First-principles data

| Crystal | Symmetry | Functional | Result |
|---|---|---|---|
| DyNiGe2 | Cmcm | r²SCAN | electric field gradient Vzz at Ni -1.07 ×10²¹ V/m²; Ni quadrupolar asymmetry parameter ηQ 0.09; Ni NQCC (absolute value) 4.21 MHz; highest Ni NQR frequency 2.11 MHz |
| monoclinic La3GaSi | P2_1/m, no. 11 | r²SCAN | electric field gradient Vzz at Ga -4.41 ×10²¹ V/m²; Ga quadrupolar asymmetry parameter ηQ 0.47; Ga NQCC (absolute value) 18.2 MHz; highest Ga NQR frequency 9.44 MHz; electric field gradient Vzz at Si -2.00 ×10²¹ V/m²; Si quadrupolar asymmetry parameter ηQ 0.34 |
| trigonal BaIn6Br8 | P-3, no. 147 | r²SCAN+rVV10 | electric field gradient Vzz at Ba 17.3 ×10²¹ V/m²; Ba quadrupolar asymmetry parameter ηQ 0.00; Ba NQCC (absolute value) 98.5 MHz; highest Ba NQR frequency 49.3 MHz; electric field gradient Vzz at In -6.02 ×10²¹ V/m²; In quadrupolar asymmetry parameter ηQ 0.20 |
| orthorhombic Y3Al3Ge2 | Cmcm, no. 63 | r²SCAN | electric field gradient Vzz at Ge 5.20 ×10²¹ V/m²; Ge quadrupolar asymmetry parameter ηQ 0.24; Ge NQCC (absolute value) 24.6 MHz; highest Ge NQR frequency 4.09 MHz |